Simulation summary

[r2SCAN meta-GGA] Fe3CoPd4 (No. 12): convex hull distance ΔE_hull = 78 meV atom⁻¹, cohesive energy (E_coh) = 4.49 eV per atom, D(E_F) = 0.43 per eV per atom, bare Sommerfeld coefficient = 8.08 mJ/(mol K²), calculated density = 9.98 g/cm3
[r2SCAN meta-GGA] RuPdPt2 (No. 123): convex hull distance ΔE_hull = 8 meV atom⁻¹, cohesive energy (E_coh) = 5.47 eV per atom, D(E_F) = 1.24 per eV per atom, bare Sommerfeld coefficient = 11.72 mJ/(mol K²), calculated density = 16.86 g/cm3, formation energy per atom including spin-orbit coupling = -0.035 eV per atom